crystal & space group & case & functional & remark & result & experimental value \\
\hline
barium titanium trisulfide (BaTiS3) & Cmmm & lattice parameters set to BaHfS3 values & PBEsol+DMFT & - & maximum long-time d-shell magnetic moment in the paramagnetic phase 0.049 μ_B; maximum instantaneous local moment of a d shell 1.437 μ_B & - \\
BaMgAg4In2 & R-3m & - & DFT-r2SCAN & - & ω_p 5.01 eV; rms Fermi velocity ⟨v_F²⟩^(1/2) 7.10 ×10⁵ m/s; bulk resistivity × electron mean free path 15.7 ×10⁻¹⁶ Ω m²; lowest Drude plasma frequency 2.97 eV; ω_p,max 5.76 eV; resistivity–mean free path product along the best axis 12.3 ×10⁻¹⁶ Ω m² & - \\
Cs2Sb4O7 & P-1 & - & DFT-r2SCAN & - & E_hull 0.0 meV atom⁻¹; cohesive energy 3.97 eV atom⁻¹; volumetric mass density 4.89 g/cc; ΔH_f (incl. SOC) -1.541 eV atom⁻¹ & - \\
Ca6SnO8 & Fm-3m & N on O's site, site 24e at 0.22 0 0 & DFT-HSE06 & - & (+/0) charge transition level above the VBM 1.30 eV; (+/0) charge transition level below the CBM 3.61 eV & - \\
W5Mo6Al & Immm & - & DFT-r2SCAN & - & unscreened Drude plasma frequency ħω_p 4.19 eV; smallest eigenvalue of the unscreened plasma frequency tensor 3.69 eV; percentage of solar radiation absorbed by an opaque slab 37 %; VLT (10 nm film) 17 %; spectral width of the indefinite-permittivity range 0.00 eV; average interband contribution to Im(ε) in the 800–2500 nm range 49 & - \\
CoGeS & P21/c & - & HSE06 + spin-orbit coupling & - & intrinsic conductivity per unit relaxation time (σ/τ) at T = 300 K 0.0025 ×10¹⁸ per Ω m s; intrinsic conductivity per unit relaxation time (σ/τ) at T = 600 K 0.33 ×10¹⁸ per Ω m s; intrinsic conductivity per unit relaxation time (σ/τ) at T = 900 K 2.1 ×10¹⁸ per Ω m s & - \\
HfNi3 & Pm-3m & - & DFT-r2SCAN & - & root-mean-square Fermi speed ⟨v_F²⟩^(1/2) 4.50 10⁵ m/s; plasma energy along the a direction 2.45 eV; plasma frequency along the b axis 2.45 eV; ω_p (E ∥ c) 2.45 eV & - \\
Ta3Sn & Pm-3n & Sb substituting for Sn, 1 in 16 & DFT-r2SCAN & - & substitutional energy -0.33 eV & - \\
AgTiF5 & Immm & electron carriers & r2SCAN + spin-orbit coupling & - & maximum PF/τ at 300 K 12 ×10¹⁰ W/(m K² s); maximum PF/τ at 600 K 23 ×10¹⁰ W/(m K² s); maximum PF/τ at 900 K 31 ×10¹⁰ W/(m K² s) & - \\
AgCuAsO4 & I-4 & - & DFT-r2SCAN & - & ratio of bulk modulus to shear modulus 2.48; longitudinal wave velocity 4.39 km s⁻¹; transverse elastic wave velocity v_t 2.25 km s⁻¹; Debye sound velocity v_D 2.52 km s⁻¹; Debye temp. 315 K; lower limit of lattice thermal conductivity 0.87 W/(m K) & - \\
CoPt7 & Fm-3m & biaxial ε_∥ = -2%, (001) plane & DFT-HSE06 & - & density of electronic states g(E) within roughly 0.2 eV on either side of the Fermi level 0.508 states/eV per atom; spin polarization near the Fermi level -12.38 %; highest spin moment of any atom 2.512 μ_B & - \\
TiPt3S3Se5 & Pm & - & r2SCAN+D3(BJ) & without LO-TO splitting & highest Γ-point phonon frequency 382 cm^-1 & - \\
Mo2(PO4)3 & P-1 & - & r2SCAN+U & - & E_f -2.29 eV atom⁻¹ & - \\
MnCo6In5 & Cmmm & - & DFT-r2SCAN & - & E_f 0.14 eV atom⁻¹ & - \\
Ca3Ni2Ga2 & Pbcm & - & DFT-r2SCAN & - & resistivity–mean free path product along the worst axis 74.3 ×10⁻¹⁶ Ω m² & - \\
amorphous Ge32As20Se28Te20 & - & - & r2SCAN+rVV10 & a learned potential made the glass; this method failed its lab check; its conductivities tend to be low & Allen-Feldman thermal conductivity at 100 K 0.137 W/(m K); Allen-Feldman thermal conductivity at 150 K 0.145 W/(m K); Allen-Feldman thermal conductivity at 200 K 0.149 W/(m K); Allen-Feldman thermal conductivity at 250 K 0.150 W/(m K); Allen-Feldman thermal conductivity at 400 K 0.152 W/(m K); Allen-Feldman thermal conductivity at 500 K 0.153 W/(m K) & - \\
Ga2SnCl8 & C2/m & - & r2SCAN+rVV10 & - & average Bader volume per Ga atom 10.9 Å^3; average Bader volume per Sn atom 22.9 Å^3; average Bader volume per Cl atom 32.0 Å^3 & - \\
CuIn2SbSe2 & I-4m2 & on the lattice of CuIn2AsSe2 & SOGGA & without LO-TO splitting & highest Γ-point phonon frequency 228 cm^-1 & - \\
arsenopyrite-type RuSbTe & - & - & r2SCAN + spin-orbit coupling & The undoped crystal's own electrons and holes change the coefficient by 10 μV/K or more up to 10¹⁸ per cm³ at 600 K and up to 10¹⁹ at 900 K, and the second set's often at heavier doping and lower temperature too. Those values hang on the gap, and on giving electrons and holes the same relaxation time. r2SCAN usually makes a gap too narrow. HSE06 gives these bands a gap of 1.05 eV & Seebeck coefficient along the most conductive principal axis at 600 K without doping 178 uV/K; Seebeck coefficient along the most conductive principal axis at 900 K without doping 55 uV/K; intrinsic thermopower along the second most conductive direction at 600 K 290 uV/K; intrinsic thermopower along the second most conductive direction at 900 K 188 uV/K; intrinsic Seebeck coefficient along the least conductive principal axis at 600 K 46 uV/K; intrinsic Seebeck coefficient along the least conductive principal axis at 900 K 19 uV/K & - \\
NiIrGe2 & Pmn21 & - & DFT-r2SCAN & - & optical reflectivity R at 450 nm 48 %; optical reflectivity R at 550 nm 51 %; optical reflectivity R at 633 nm 53 %; optical reflectivity R at 650 nm 53 % & - \\
cubic Ar(100)/tetragonal Ca4Sb2O(001) & - & - & r2SCAN+rVV10 & - & interfacial work of separation 0.103 J/m2; shortest interatomic distance across the interface 3.14 Å; interface dipole potential step ΔV -0.528 eV & - \\
TiCu2P2 & P-3m1 & - & DFT-r2SCAN & - & 3d-projected local density of states at the Fermi level per eV per titanium atom 0.59; 3d-projected local density of states at the Fermi level per eV per copper atom 0.045; 3p-projected local density of states at the Fermi level per eV per phosphorus atom 0.068 & - \\
YbPd2Ge2 & I4/mmm & - & DFT-r2SCAN & - & average Bader volume per Yb atom 16.5 Å^3; average Bader volume per Pd atom 19.4 Å^3; average Bader volume per Ge atom 18.2 Å^3 & - \\
Ba3P6O6N8 & P-3 & N-site vacancy, 6g site at (0.02, 0.33, 0.4) & DFT-HSE06 & further charges may be stable & (+/−) charge transition level above the VBM 2.95 eV; (+/−) charge transition level below the CBM 3.08 eV; (−/2−) charge transition level above the VBM 4.55 eV; (−/2−) charge transition level below the CBM 1.48 eV; (2−/3−) charge transition level above the VBM 5.04 eV; (2−/3−) charge transition level below the CBM 0.98 eV & - \\
AgBeAsO4 & I-4 & - & DFT-r2SCAN & - & E_hull 11 meV atom⁻¹; cohesive energy 4.59 eV atom⁻¹; volumetric mass density 4.84 g/cc & - \\
Fe3Pt5 & Ibam & - & DFT-r2SCAN & - & Fermi-level density of states 0.52 per eV per atom & - \\
scandium orthoaluminate (ScAlO3) & R-3 & - & DFT-r2SCAN & - & elastic constant C15 35.0 GPa & - \\
Zr2SnSSe5 & Cm & biaxial ε_∥ = +0.8%, (001) plane & HSE06+D3(BJ) & - & calculated direct band gap 0.957 eV & - \\
IrSb2(010) surface & P21/c & Sb termination above Ir & DFT-r2SCAN & - & specific surface energy 1.19 J/m2 & - \\
Mg6GaSi2 & Immm & - & DFT-r2SCAN & - & ω_p 4.35 eV; rms Fermi velocity ⟨v_F²⟩^(1/2) 6.47 ×10⁵ m/s; bulk resistivity × electron mean free path 18.3 ×10⁻¹⁶ Ω m²; lowest Drude plasma frequency 3.63 eV; ω_p,max 5.40 eV; resistivity–mean free path product along the best axis 13.6 ×10⁻¹⁶ Ω m² & - \\
barium orthoborate (Ba3(BO3)2) & R-3c & - & r2SCAN shifted to the HSE06 gap & - & index of refraction at 589 nm for light polarized perpendicular to the c-axis 1.80; refractive index along the c axis at 589 nm 1.69 & Ba3(BO3)2 (phase not stated): refractive index 1.756 (at 589 nm, least principal value), refractive index 1.768 (at 589 nm, greatest principal value) \\
junction between Al0.1875Ga0.8125N and In0.25Ga0.75N, coherently strained to (10−10)-oriented GaN & - & - & HSE06 + spin-orbit coupling & this method failed a lab check: barrier for holes & barrier height for holes going from Al0.1875Ga0.8125N to In0.25Ga0.75N -0.313 eV & - \\